Calculations on cubic Zr-Fe-Ir-Al compound ZrFeIrAl (#216) (temperature: 300 K) with r2SCAN yield a cubic anharmonicity of the forces at classical thermal amplitudes as a percentage of the harmonic term of 10, a four-phonon scattering as a percentage of all scattering of heat-carrying phonons of 2 and a percentage contribution of tunneling to thermal conductivity of 1.
With AM05, we obtain for trigonal TiVCSi (#164) (ε_[0001] = -0.8%, uniaxial) an atomic volume of 11.7 Å³ per atom.
With r2SCAN, we obtain for tetragonal MnFeN₂ (manganese iron nitride) (#122) a NN Mn–N separation of 1.88 angstrom and a NN Fe–N separation of 1.95 angstrom.
With r2SCAN, we obtain for tetragonal Sr₃BN₃ (#123) a m_n* parallel to the (001) plane of 0.48 mₑ and an electron effective mass along [001] of 0.22 mₑ.